Computed values

PET-OMat, harmonic, on a structure that the potential relaxed and DFT didn't gives copper ruthenium oxide (CuRuO3) (P2/m, no. 10) an upper edge divided by lower edge of the lowest-frequency gap in the phonon spectrum computed with a machine-learning force field (1 without a gap) of 1, a MLIP zero-point energy E_ZPE of 66.7 meV/atom and a S_vib (298 K, MLIP) of 92.5 J/(mol K). r2SCAN+U gives Li2CeAmMo4O16 (P-4, no. 81) an E_above_hull of 8 meV/atom, a DOS(E_F) of 0.29 per eV per atom, a Sommerfeld parameter γ from the bare DOS at E_F of 16.3 mJ/(mol K²) and a ρ of 5.52 g/cc. r2SCAN+rVV10 predicts that amorphous (SiO2)0.75(La2O3)0.25 (remark: a learned potential made the glass) has a vibrational entropy at room temperature of 2.23 k_B per atom and an E_ZPE of 84.6 meV/atom. DFT (r2SCAN) predicts that MgIn6Ga2 (Immm) has a cohesive energy (E_coh) of 2.40 eV atom⁻¹, a DOS(E_F) of 0.37 per eV per atom, a Sommerfeld parameter γ from the bare DOS at E_F of 7.83 mJ/(mol K²) and a ρ of 6.48 g/cc.